| crystal | symmetry | method | result |
|---|---|---|---|
| tetragonal Mo5SiB2 (molybdenum borosilicide) | I4/mcm, no. 140 | r2SCAN meta-GGA | volume of the conventional unit cell (32 atoms) 402.2 Å³ |
| rock-salt HfN | Fm-3m | B3LYP | unit cell volume 94.96 Å³; number of atoms in the cell 8 |
| Sn2Ge5C | Cmm2 | HSE06 hybrid DFT | conventional cell volume (16 atoms) 357.2 Å³; volume per atom 22.33 Å³ |
| monoclinic Fe2Al7Si2 (iron aluminum silicide) | P21/c, no. 14 | r2SCAN meta-GGA | volume of the conventional unit cell (22 atoms) 313.5 Å³ |
| orthorhombic BaInAs (barium indium arsenide) | Pnma, no. 62 | DFT (PBEsol) | cell volume (12 atoms) 371.4 Å³; volume per atom 30.95 Å³ |
| B5AlN4P2 | R3 | GFN1-xTB (tight binding) | volume of the unit cell (hexagonal axes) 330.8 Å³; number of formula units Z 3 |
| tetragonal BaLa2CuS5 (barium lanthanum copper sulfide) | I4/mcm, no. 140 | r2SCAN meta-GGA | volume of the conventional unit cell 859.7 Å³; number of atoms in the cell 36 |
| MoPO4 | Cmcm | r2SCAN+U | unit cell volume (Z = 4) 284.2 Å³ |